First-principles data

PdGa$_{12}$Al$_{6}$ in R-3
functional: DFT-r2SCAN
colour CIELAB (L*): 91
colour CIELAB (a*): 0.00
colour CIELAB (b*): 1
colour CIELAB (C*): 1

h-BN in P63/mmc, Ni on B's site, in the growth that favours it most
functional: r²SCAN+rVV10 with HSE06 band edges
formation energy with Fermi level in mid gap: 5.11 eV

Y$_{2}$Fe$_{9}$Al$_{8}$ in R-3m
functional: DFT-r2SCAN
remark: metallic, and in good metals electrons carry most of the heat
bulk over shear modulus: 1.39
longitudinal sound speed: 6.65 km/s
transverse sound speed: 4.03 km/s
mean sound speed: 4.45 km/s
Debye temperature: 542 K
minimum lattice thermal conductivity: 1.4 W/(m K)

Sr$_{2}$Ru$_{3}$Ga in R-3m
functional: DFT-r2SCAN
remark: the magnetic order is undecided
largest atomic moment: 0.97 μB
magnetisation: 0.27 T
size of the spin polarisation at Fermi level: 17 %
lead of parallel spins over the best other order: 2 meV per magnetic atom

TmAu(110)/scandium niobate (010) interface
functional: r²SCAN+rVV10 with HSE06 band edges
remark: this method failed a lab check: a barrier's change between two metals on one substrate; 4f levels left out
electron barrier: 0.485 eV
hole barrier: 4.65 eV

Mn$_{5}$FeGe$_{3}$ in P6$_{3}$/mcm
functional: DFT-r2SCAN
formation energy: -0.1 eV/atom

AgSn$_{2}$Sb$_{3}$ in Cc
functional: DFT-HSE06
calculated band gap: 0.0 eV

Ag$_{2}$AuSn$_{4}$ in C2/m
functional: DFT-r2SCAN
remark: metallic, and in good metals electrons carry most of the heat
bulk over shear modulus: 3.70
longitudinal sound speed: 3.23 km/s
transverse sound speed: 1.44 km/s
mean sound speed: 1.63 km/s
Debye temperature: 169 K
minimum lattice thermal conductivity: 0.42 W/(m K)

layered perovskite NaYTiO$_{4}$ in Pbcm
functional: DFT-r2SCAN
mean Bader basin volume (Na): 9.0 Å³
mean Bader basin volume (Y): 12.3 Å³
mean Bader basin volume (Ti): 7.0 Å³
mean Bader basin volume (O): 14.7 Å³

LaCuAu$_{4}$Ga$_{2}$ in R-3m
functional: DFT-r2SCAN
reflectance (450 nm): 52 %
reflectance (550 nm): 64 %
reflectance (633 nm): 69 %
reflectance (650 nm): 71 %

Pd$_{2}$InF$_{8}$ in C2/m, +0.5% [010] uniaxial strain
functional: DFT-PBEsol
density of states within about 0.4 eV of the Fermi level: 0.268 states/eV per atom
energy relative to the unstrained cell: 0.058 meV/atom
uniaxial stress, positive in tension: 0.571 GPa

Pt$_{5}$Si in C2/m
functional: DFT-r2SCAN
mean Bader charge (Pt): -0.35 e
mean Bader charge (Si): 1.73 e

LiNdGe in P-62m, conduction electrons
functional: r²SCAN+SOC
remark: The undoped crystal's own electrons and holes change the coefficient by 10 μV/K or more up to 10¹⁹ per cm³ at 300 K, up to 10²⁰ at 600 K and up to 10²⁰ at 900 K, and the second set's often at heavier doping and lower temperature too. Those values hang on the overlap, and on giving electrons and holes the same relaxation time. r2SCAN can close a real gap. In the DFT code and without spin-orbit coupling, HSE06 gives these bands no gap
Seebeck coefficient at 900 K (doping 1e+18 per cm³): -31 μV/K
Seebeck coefficient at 900 K (doping 1e+19 per cm³): -34 μV/K
Seebeck coefficient at 900 K (doping 1e+20 per cm³): -60 μV/K
Seebeck coefficient at 900 K (doping 1e+21 per cm³): -40 μV/K

Ga(IO$_{3}$)$_{3}$ in P6$_{3}$
functional: DFT-r2SCAN
electrons per atom (filled shells, Ga 4s): 0.5
band centre from the valence band top (filled shells, Ga 4s): -6.47 eV
electrons per atom (filled shells, Ga 4p): 0.8
band centre from the valence band top (filled shells, Ga 4p): -4.42 eV
electrons per atom (filled shells, I 5p): 2.2
band centre from the valence band top (filled shells, I 5p): -4.81 eV

Sr$_{2}$MnO$_{4}$ in I4/mmm, -1.2% (100) biaxial strain
functional: DFT-PBEsol
remark: not the ground state
lowest optical phonon at the zone centre (negative if imaginary): 130.4 cm⁻¹

KHgSbS$_{3}$ in C2/c
functional: r²SCAN+rVV10
shear modulus: 11.1 GPa
Young's modulus: 28.6 GPa
Poisson ratio: 0.28
density: 4.80 g/cm³
hydrostatic bulk modulus: 21.2 GPa
universal anisotropy index: 1.3

LaSb3O9 in Cmcm, Cl on O's site, site 8f at 0 0.16 0.62
functional: r²SCAN with HSE06 band edges
remark: further charges may be stable
unpaired electrons (charge +1): 0.00
unpaired electrons (charge 0): 1

Y$_{2}$GeSi in Pmc2$_{1}$
functional: DFT-r2SCAN
resistivity times mean free path along worst axis: 45.7 ×10⁻¹⁶ Ω m²

U2NpN6 in C2/m
functional: DFT-r2SCAN
electron mass (along b): 0.94 m_e
electron mass (at 20° from c): 1.4 m_e
electron mass (at 20° from the normal to the bc plane): 7.9 m_e

Ag$_{2}$Mg$_{2}$TeO$_{6}$ in C2/m
functional: DFT-r2SCAN
mean phonon frequency (Ag): 107 cm-1
mean phonon frequency (Mg): 327 cm-1
mean phonon frequency (Te): 257 cm-1
mean phonon frequency (O): 470 cm-1

ReMn2GeC in P4/mmm, (210) surface
functional: DFT-r2SCAN
remark: perhaps lowered by a distortion
surface energy: 1.4 J/m2

FePd$_{4}$Zn$_{3}$ in P4/mmm
functional: DFT-r2SCAN
mean Bader charge (Fe): 0.65 e
mean Bader charge (Pd): -0.51 e
mean Bader charge (Zn): 0.46 e

Nb$_{3}$B$_{2}$(100) on zinc telluride (110)
functional: r²SCAN+rVV10
remark: this method failed a lab check: work of separation
work of separation: 2.19 J/m²

Sc4HfSiO4(AsO4)4 in Imma
functional: DFT-r2SCAN
formation energy: -2.6 eV/atom